DFT results

Task: estimate the r2SCAN meta-GGA result for Ti3TaC4 (titanium tantalum carbide) (Pm-3m).
Answer: unit-cell volume 83.20 Å³, number of atoms in the cell 8 and volume per atom 10.40 Å³

Task: estimate the HSE06 hybrid DFT result for NaCd2InBr6 (sodium cadmium indium bromide) (R3).
Answer: unit cell volume (hexagonal axes, Z = 3) 938.4 Å³

Q: What does r2SCAN+U give for Na3AgCu4O8 (sodium silver copper oxide) (P2/m)?
A: The volume of the conventional unit cell is 183.2 Å³ and the number of formula units Z is 1.

Q: What does vdW-DF3-opt1 give for ditantalum silicide (I4/mcm)?
A: The unit cell volume is 191.8 Å³ and the number of atoms in the cell is 12.

Task: estimate the HSE12 result for FeGa (Cmcm) (remark: not the ground state).
Answer: unit cell volume (8 atoms) 115.0 Å³

Q: What does GGA-PBEsol give for Sr2AgGa intermetallic (R3m)?
A: The unit cell volume (hexagonal axes, Z = 3) is 412.9 Å³.

Q: What does MACE-MPA-0 (machine-learned potential) give for GeNbO8Zr2 (P-4m2)?
A: The unit cell volume (Z = 1) is 135.1 Å³.

Q: What does r2SCAN+rVV10 give for Rh3Si2Te4 (P21/c)?
A: The volume of the unit cell is 371.9 Å³ and the number of atoms in the cell is 18.

Task: estimate the rev-vdW-DF2 result for WMoO6 (tungsten molybdenum oxide) (Pm).
Answer: volume of the conventional unit cell 101.9 Å³ and number of formula units Z 1

Task: estimate the GGA-PBEsol result for MgCoGa2 (P21/c).
Answer: volume of the unit cell (Z = 4) 236.1 Å³

Task: estimate the GGA-PBEsol result for MnO3Sb (P63/mmc).
Answer: conventional cell volume (Z = 2) 127.3 Å³ and volume per atom 12.73 Å³

Task: estimate the HSE06 hybrid DFT result for Ag2GeS3 (Cmc21).
Answer: unit cell volume 544.8 Å³, number of atoms in the cell 24 and volume per atom 22.70 Å³

Q: What does GGA-PBEsol give for CuTlO2 (copper thallium oxide) (P63/mmc)?
A: The conventional cell volume is 122.3 Å³ and the number of formula units Z is 2.

Task: estimate the r2SCAN+rVV10 result for thallium tantalum selenide (I-43m).
Answer: unit cell volume 488.0 Å³ and number of formula units Z 2

Q: What does GGA-PBEsol give for cubic stannous tungstate?
A: The unit cell volume is 390.2 Å³, the number of atoms in the cell is 24 and the volume per atom is 16.26 Å³.

Task: estimate the GGA-PBEsol result for tetragonal PbTiO3 (P4mm).
Answer: cell volume V (Z = 1) 62.93 Å³ and volume per atom 12.59 Å³